Crystal & Symmetry & Theory & Formation energy [eV atom⁻¹] \\
\hline
RuSn2 & I4/mcm & SevenNet-l3i5 (machine-learned potential) & -0.18 \\
RbCeGeS4 & P21/m & r2SCAN+rVV10 & -1.48 \\
Mg$_{8}$RhAu$_{3}$ & C2/m, monoclinic & DFT-r2SCAN & -0.44 \\
Na2CaSbH & P4/mmm & DFT-r2SCAN & -0.71 \\